Ga5As4Sb (No. 160) was studied in GFN1-xTB (tight binding), where its unit cell volume (hexagonal axes) equals 752.2 Å³ and its number of formula units Z equals 3. Sc6Rh5Ge (No. 71) was studied in PET-MAD-S 1.6 (machine-learned potential), where its unit-cell volume equals 405.0 Å³ and its number of formula units Z equals 2.